Q: What does DFT-r2SCAN give for orthorhombic Sr₂HfO₄ (space group Pbam)?
A: The shear modulus G is 63.0 GPa, the Young's modulus is 161 GPa, the Poisson's ratio is 0.28, the crystallographic density D_x is 6.68 g/cm3, the incompressibility K is 121 GPa and the universal anisotropy is 0.46.

Task: estimate the r²SCAN+rVV10 result for Ca3Te2S (space group C2/c).
Answer: shear modulus G 31 GPa and Young's modulus 76 GPa

Q: What does r²SCAN+rVV10 give for tetragonal Na₄SnSe₄ (space group P4̄2₁c)?
A: The shear modulus G is 9.8 GPa, the Young's modulus is 25.9 GPa, the Poisson's ratio is 0.33, the crystallographic density D_x is 3.68 g/cm3, the incompressibility K is 24.3 GPa and the universal anisotropy is 1.0.
Experiment gives Na4SnSe4 (tetragonal) a density of 3.607 g/cm³ (single crystal, calculated from X-ray cell).

Task: estimate the DFT-r2SCAN result for tetragonal ZrNiIr₂ (space group P4/mmm).
Answer: shear modulus G 131 GPa, Young's modulus 334 GPa, Poisson's ratio 0.28, crystallographic density D_x 15.1 g/cm3, incompressibility K 252 GPa and universal anisotropy 0.38

Q: What does DFT-r2SCAN give for Sr2Pd5P2 (space group P4/mmm)?
A: The shear modulus G is 41.0 GPa, the Young's modulus is 108 GPa, the Poisson's ratio is 0.32, the crystallographic density D_x is 7.91 g/cm3, the incompressibility K is 101 GPa and the universal anisotropy is 0.25.

Task: estimate the r²SCAN+rVV10 result for triclinic C₂₀H₃₀Cl₂O₂P₂Pt (space group P1̄).
Answer: shear modulus G 5.2 GPa, Young's modulus 13.4 GPa, Poisson's ratio 0.29, crystallographic density D_x 1.94 g/cm3, incompressibility K 9.9 GPa and universal anisotropy 3.0

Q: What does r²SCAN+rVV10 give for monoclinic Ti₄C₃ (space group C2/m)?
A: The shear modulus G is 136 GPa and the Young's modulus is 335 GPa.

Q: What does DFT-r2SCAN give for cubic Tm₄Rh₇Ge₆ (space group Im3̄m)?
A: The shear modulus G is 89.5 GPa, the Young's modulus is 225 GPa, the Poisson's ratio is 0.26, the crystallographic density D_x is 10.7 g/cm3, the incompressibility K is 154 GPa and the universal anisotropy is 0.06.

Q: What does r²SCAN+rVV10 give for tetragonal Zn₂SiSe₄ (space group I4̄2m)?
A: The shear modulus G is 25 GPa and the Young's modulus is 64 GPa.

Q: What does DFT-r2SCAN give for tetragonal EuCu₂Si₂ (space group I4/mmm)?
A: The shear modulus G is 68.3 GPa, the Young's modulus is 167 GPa, the Poisson's ratio is 0.22, the crystallographic density D_x is 6.78 g/cm3, the incompressibility K is 101 GPa and the universal anisotropy is 0.23.
As measured, it has a bulk modulus of 108 GPa (polycrystal, derived from Rayleigh wave modulus assuming bulk modulus = 2 c_R, Brillouin scattering).

Task: estimate the DFT-r2SCAN result for monoclinic Bi₂MgO₅ (space group P2₁/c).
Answer: shear modulus G 34.0 GPa, Young's modulus 88.2 GPa, Poisson's ratio 0.30, crystallographic density D_x 7.40 g/cm3, incompressibility K 62.8 GPa and universal anisotropy 2.2

Task: estimate the DFT-r2SCAN result for orthorhombic GdHg₅ (space group Cmmm).
Answer: shear modulus G 13 GPa and Young's modulus 36 GPa

Task: estimate the DFT-r2SCAN result for monoclinic CsHfAsS (space group P2₁/m).
Answer: shear modulus G 31 GPa and Young's modulus 76 GPa

Task: estimate the DFT-r2SCAN result for orthorhombic praseodymium monosilicide (space group Pnma).
Answer: shear modulus G 53.8 GPa, Young's modulus 132 GPa, Poisson's ratio 0.22, crystallographic density D_x 5.66 g/cm3, incompressibility K 79.4 GPa and universal anisotropy 0.17
Experiment gives PrSi (Pnma) a density of 5.84 g/cm³ (FeB type, X-ray density).

Task: estimate the DFT-r2SCAN result for monoclinic V₅Al₂ (space group C2/m).
Answer: shear modulus G 76.3 GPa, Young's modulus 192 GPa, Poisson's ratio 0.26, crystallographic density D_x 5.18 g/cm3, incompressibility K 132 GPa and universal anisotropy 0.84

Task: estimate the DFT-r2SCAN result for CuAg2Au (space group I4/mmm).
Answer: shear modulus G 32.1 GPa, Young's modulus 88.7 GPa, Poisson's ratio 0.38, crystallographic density D_x 12.4 g/cm3, incompressibility K 125 GPa and universal anisotropy 1.6